First-principles data

Q: What does r²SCAN give for Ga₀.₇₄In₀.₁₆Zn₀.₁O₁.₄₅ glass (remark: a learned potential made the glass)?
A: The dielectric constant κ (static) is 12.905.

Q: What does r²SCAN give for amorphous Sb30As18Ge7Se45 (remark: a learned potential made the glass)?
A: The dielectric constant κ (static) is 21.312.

Q: What does r²SCAN give for AlYBOxNy glass (Al:Y:B = 74:16:10, O:N = 51:49) (remark: a learned potential made the glass)?
A: The dielectric constant κ (static) is 10.846.

Q: What does r²SCAN give for amorphous 43.8Ta<sub>2</sub>O<sub>5</sub>–46.2TiO<sub>2</sub>–6.2Al<sub>2</sub>O<sub>3</sub>–3.8La<sub>2</sub>O<sub>3</sub> (mol%) (remark: a learned potential made the glass)?
A: The dielectric constant κ (static) is 19.900.

Q: What does r²SCAN give for Si₀.₅₅K₀.₃B₀.₁₅O₁.₄₇₅ glass (remark: a learned potential made the glass)?
A: The dielectric constant κ (static) is 5.99.

Task: estimate the r²SCAN result for amorphous La56Al44 oxide (remark: a learned potential made the glass).
Answer: dielectric constant κ (static) 18.404

Task: estimate the r²SCAN result for Si₀.₆₁Al₀.₃₃B₀.₀₆O₁.₈₀₅ glass (remark: a learned potential made the glass).
Answer: dielectric constant κ (static) 4.702

Q: What does r²SCAN give for Ga₀.₂₇Ge₀.₀₈Sb₀.₁Te₀.₅₅ glass (remark: a learned potential made the glass)?
A: The dielectric constant κ (static) is 21.464.

Task: estimate the r²SCAN result for SiCaOxNy glass (Si:Ca = 66:34, O:N = 93:7) (remark: a learned potential made the glass).
Answer: dielectric constant κ (static) 7.52

Task: estimate the r²SCAN result for HfAlOxNy glass (Hf:Al = 62:38, O:N = 60:40) (remark: a learned potential made the glass).
Answer: dielectric constant κ (static) 19.472

Task: estimate the r²SCAN result for Ge₀.₃₄Te₀.₄₅S₀.₂₁ glass (remark: a learned potential made the glass).
Answer: dielectric constant κ (static) 20.624

Task: estimate the r²SCAN result for SiAlOxNy glass (Si:Al = 84:16, O:N = 90:10) (remark: a learned potential made the glass).
Answer: dielectric constant κ (static) 4.464

Q: What does r²SCAN give for Ta₀.₈₈Zr₀.₁₂O₂.₄₄ glass (remark: a learned potential made the glass)?
A: The dielectric constant κ (static) is 19.370.

Q: What does r²SCAN give for HfZrLaOxNy glass (Hf:Zr:La = 74:18:8, O:N = 63:37) (remark: a learned potential made the glass)?
A: The dielectric constant κ (static) is 23.830.

Q: What does r²SCAN give for Ge₀.₂₁Se₀.₇₉ glass (remark: a learned potential made the glass)?
A: The dielectric constant κ (static) is 7.214.

Q: What does r²SCAN give for La₀.₄₄Hf₀.₂₅Pb₀.₂Si₀.₁₁O₁.₅₈ glass (remark: a learned potential made the glass)?
A: The dielectric constant κ (static) is 21.2.